Computed values

MgAl2SiAs4 [I-42m]; HSE06; unit cell volume 370.4 Å³; number of atoms in the cell 16
ferroelectric rubidium dihydrogen phosphate [Fdd2, no. 43]; r²SCAN; unit cell volume 851.2 Å³; number of formula units Z 8
Au2 Si1 [P63/mmc, no. 194]; GGA-PBEsol; cell volume (Z = 2) 101.5 Å³
sodium hydrosulfide [R3m, no. 160]; PET-OMAD-S+D3(BJ) (machine-learned potential); unit cell volume (hexagonal axes) 139.2 Å³; number of formula units Z 3
Nb1 O5 Ta1 [P2/m, no. 10]; GGA-PBEsol; volume of the conventional unit cell 193.6 Å³; number of atoms in the cell 14
As1 La2 P3 Rh4 [P-4m2, no. 115]; r²SCAN; unit-cell volume 173.7 Å³; number of formula units Z 1
MoPd5 [P-62m]; PET-OMAD-S (machine-learned potential); volume of the unit cell (6 atoms) 87.06 Å³
Cu1 Ni1 Pd1 Sn1 [F-43m, no. 216]; PET-OMat-S (machine-learned potential); unit cell volume (16 atoms) 236.1 Å³
In4 Mg2 Ti1 [I4/mmm, no. 139]; r²SCAN; volume of the conventional unit cell 317.9 Å³; number of formula units Z 2
SrCaAuZn3 [Cm]; GGA-PBEsol; conventional cell volume (12 atoms) 256.7 Å³; volume per atom 21.39 Å³
Cd1 Hg1 S1 Se1 [Pmn21, no. 31]; LDA; unit-cell volume 209.0 Å³; number of formula units Z 2
Cu4 Si6 Zr3 [I4/mmm, no. 139]; r²SCAN; volume of the conventional unit cell (Z = 2) 388.7 Å³
Ni1 Pd5 [P4/mmm, no. 123]; EAM (force field); volume of the conventional unit cell 85.32 Å³; number of formula units Z 1
ZnAl2SiN4 [Pm]; r²SCAN; unit cell volume 83.08 Å³; number of formula units Z 1
iron(II) oxide [C2/c, no. 15]; r²SCAN+U; conventional cell volume (Z = 4) 84.16 Å³; volume per atom 10.52 Å³
F1 Li2 [P-3m1, no. 164]; PBE+SOC; volume of the unit cell (3 atoms) 36.60 Å³
Ba3MgO [Pm-3m]; SevenNet-l3i5 (machine-learned potential); unit cell volume (Z = 1) 188.4 Å³
Sr2ThAg2S5 [C2/m]; SG4; unit cell volume (20 atoms) 465.0 Å³
Cs1 I3 Ni1 [P63/mmc, no. 194]; r²SCAN; volume of the unit cell (10 atoms) 387.1 Å³
Co2 P2 Zr1 [P-3m1, no. 164]; LDA; cell volume V 67.27 Å³; number of atoms in the cell 5
Ag1 Cd1 Zr2 [P4mm, no. 99]; r²SCAN; cell volume V 84.32 Å³; number of formula units Z 1
ZnAlAsS [R3m]; PET-MAD-S 1.6 (machine-learned potential); volume of the unit cell (hexagonal axes, Z = 3) 256.3 Å³
Al4 Ra1 [I4/mmm, no. 139]; r²SCAN; unit cell volume (Z = 2) 246.8 Å³
Bi1 K2 Se4 Y1 [P2/m, no. 10]; mBEEF; unit cell volume (8 atoms) 241.8 Å³